Simulation summary

NiCoSnS4 (nickel cobalt tin sulfide) [P2_1, monoclinic] by r2SCAN+rVV10 -> volume of the unit cell (28 atoms) 495.9 Å³, volume per atom 17.71 Å³
ordered WS0.5Se0.5Te [P3m1, trigonal] by LDA -> volume of the unit cell (6 atoms) 125.9 Å³